Computed values

Nb on Sn's site in 2H-SnS2 [P-3m1] was studied in hybrid DFT (HSE06), where its E_ZPL (hole capture, initial charge 0) equals 1.28 eV, its relaxation energy for hole capture in charge state 0 equals 0.37 eV, its average vibrational quantum for hole capture by a center of charge 0 equals 26 meV, its lower-bound Huang-Rhys factor for capture of a hole by the defect with charge 0 equals 14.2, its crossing-point barrier for nonradiative multiphonon hole capture by the center in charge state 0 equals 0.57 eV and its emission peak energy for radiative hole capture in charge state 0 equals 0.92 eV. Within DFT (r2SCAN), scandium platinum gallium germanide (ScPtGaGe) [Amm2] is found to have a N(EF) including spin-orbit coupling of 0.40 per eV per atom. molybdenum boride (Mo6B5) [Amm2] was studied in DFT (PBEsol), where its heat of formation equals -0.46 eV atom⁻¹. cesium protactinium nitride (CsPaN2) [R-3m] was studied in DFT (r2SCAN), where its minimum Pa–N interatomic distance equals 2.33 Å and its minimum Cs–N interatomic distance equals 3.28 Å. Fe8Co2Si [C2/m] was studied in DFT (r2SCAN), where its bulk modulus B equals 182 GPa. Within HSE06 with spin–orbit coupling, electrons in Cs4Sb2O5 [Cm] is found to have a Seebeck coefficient α for a doping density of 1e+18/cm³ at 300 K of -587 μV/K, a Seebeck coefficient α for a doping density of 1e+19/cm³ at 300 K of -391 μV/K, a Seebeck coefficient α for a doping density of 1e+20/cm³ at 300 K of -213 μV/K and a Seebeck coefficient α for a doping density of 1e+21/cm³ at 300 K of -90 μV/K. Within PET-MAD-S 1.6 (machine-learned potential), Cd3STe2 [Cm] is found to have a cell volume per atom of 31.7 A^3/atom. Fe2IrGa [F-43m] was studied in DFT (r2SCAN), where its magnetic moment at the Ir site equals 0.41 μ_B and its magnetic moment at the Ga site equals -0.05 μ_B.